Simulation summary

Within r2SCAN meta-GGA, Ce₃EuErN₅ (No. 8) (remark: 4f moments left out) is found to have a maximum magnetic moment on an individual atom of 6.43 Bohr magnetons, a modulus of the electron spin polarization P(EF) of 78 % and an energy of the lowest non-ferromagnetic order relative to the ferromagnetic state of 7 meV per magnetic atom.
Within r2SCAN meta-GGA, ScFe₂Si₂ (No. 57) is found to have a calculated band-gap energy of 0.23 eV.
A neutral O interstitial in Ba4Cu3O6Se (Im-3m) (28-atom cell) was studied in HISS+SOC, where its average DOS within approximately ±0.4 eV of the Fermi level equals 0.123 states/eV per atom.
Within HSE06 hybrid DFT, CrP3O9 (C2/c) is found to have a largest magnitude of the magnetisation integrated over one Cr-centred atomic sphere of 2.44 Bohr magnetons.
Rb₂K₂O(NO₂)₂ (No. 71) was studied in r2SCAN meta-GGA, where its a-axis electron effective mass equals 2.9 m0 and its me*[010] equals 2.9 m0.
Within SG4, the (100) surface of Ta2Co (I4/mcm) (9.1 Å film) is found to have an average DOS within approximately ±0.2 eV of the Fermi level of 1.083 states/eV per atom.
Mn3Pt12In (P4/mmm) was studied in r2SCAN meta-GGA, where its calculated band-gap energy (incl. SOC) equals 0.00 eV.
Within MACE-MPA-0 (machine-learned potential), In5N4As (R3m) is found to have a lowest ω_opt(Γ) (< 0 if imaginary) of 34.19 cm-1.